{"compound": "Ge1 O6 Te1 Zn1", "space_group": "P312", "method": "DFT (r2SCAN)", "in-plane electron effective mass m*ab [m0]": 0.28, "me* along c [m0]": 0.33}
{"compound": "K2In3GaBr6", "space_group": "C2/m", "method": "r²SCAN+rVV10", "electron effective mass along the b axis [m0]": 0.32, "me* along c [m0]": 0.34, "electron effective mass perpendicular to the bc plane [m0]": 1.4}
{"compound": "Li4 O6 Ru1 Zr1", "space_group": "C2", "method": "DFT (r2SCAN)", "electron effective mass along the b axis [m0]": 2.9, "electron effective mass along the a axis [m0]": 4.2}
{"compound": "MgHfO3", "space_group": "R3c", "method": "DFT (r2SCAN)", "in-plane electron effective mass m*ab [m0]": 1.8, "me* along c [m0]": 3.0}
{"compound": "La6OsO12", "space_group": "R-3", "method": "DFT (r2SCAN)", "in-plane electron effective mass m*ab [m0]": 29, "me* along c [m0]": 15}
{"compound": "Ca3 P6 Sm2 U1", "space_group": "C2/m", "method": "DFT (r2SCAN)", "electron effective mass along the b axis [m0]": 5.9, "effective mass of electrons in the [10−1] direction [m0]": 7.6, "effective mass of electrons in the [101] direction [m0]": 8.1}
{"compound": "C₈H₁₄N₄O₄S₂Zn", "space_group": "C2/c", "method": "r²SCAN+rVV10", "conduction-band effective mass 10° off the bc-plane normal [m0]": 14, "electron effective mass along the b axis [m0]": 24}
{"compound": "Cd1 Cl4 Li2", "space_group": "Imma", "method": "DFT (r2SCAN)", "electron effective mass along the b axis [m0]": 0.43, "electron effective mass along the a axis [m0]": 0.45, "me* along c [m0]": 0.48}